Simulation summary

| Compound | Space group | Theory | Sommerfeld coefficient [mJ/(mol K²)] |
|---|---|---|---|
| ThAsS | P4/nmm | PBEsol with the coupling to phonons | 3.19 |
| CoNiSi₄ | P4/mmm | PBEsol with the coupling to phonons | 3.14 |
| Sc₃BeAl₃Ge₂ | P-62m | PBEsol with the coupling to phonons | 10.96 |
| CuAuBe₂ | Fm-3m | PBEsol with the coupling to phonons | 3.36 |
| NiAs-type platinum monobismuthide | - | PBEsol with the coupling to phonons | 3.17 |
| Y₄SiS₃ | I4/mmm | PBEsol with the coupling to phonons | 7.77 |
| La4N3 | Pm-3m | PBEsol with the coupling to phonons | 10.18 |
| PdAu₂ | I4/mmm | PBEsol with the coupling to phonons | 3.20 |